| formula | symmetry | method | remark | result |
|---|---|---|---|---|
| ZnSnSbP | I2₁2₁2₁ | r2SCAN+rVV10 | - | unit cell volume (16 atoms) 423.4 Å³ |
| fluorite zirconium(IV) oxide | - | rVV10 | - | unit cell volume 136.4 Å³; number of atoms in the cell 12; volume per atom 11.37 Å³ |
| BaSc₂TiO₆ | R32 | r²SCAN | - | volume of the conventional unit cell (hexagonal axes, Z = 3) 395.0 Å³ |
| NbAu₃Zn₂ | P4/mmm | GGA-PBEsol | - | unit cell volume 95.45 Å³; number of formula units Z 1; volume per atom 15.91 Å³ |
| GeHfO₄ | P6₃mc | GGA-PBE | - | cell volume 308.1 Å³; number of formula units Z 2; volume per atom 25.68 Å³ |
| ZrTi₂N₃ | Immm | GGA-PBE | - | volume of the conventional unit cell 126.3 Å³; number of atoms in the cell 12 |
| Si3Ge5 | Cm | Tersoff (force field) | - | conventional cell volume 345.6 Å³; number of atoms in the cell 16; volume per atom 21.60 Å³ |
| Mo10AlSn | C2/m | HSE | - | cell volume V (24 atoms) 375.6 Å³ |
| SnTe₅ | P2/m | r²SCAN | - | unit cell volume (6 atoms) 199.2 Å³ |
| Ti4NbCu3 | P4/mmm | MACE-MPA-0 (machine-learned potential) | doubtful: it relaxed to a cell whose proportions differ from the given one's by over 8% | cell volume 122.8 Å³; number of formula units Z 1 |
| RuMo₃ | P2₁/m | PET-OMat-S (machine-learned potential) | - | volume of the unit cell (Z = 2) 123.6 Å³ |
| Ag₂Cu₇ | C2/m | GGA-PBEsol | - | unit-cell volume (18 atoms) 226.4 Å³; volume per atom 12.58 Å³ |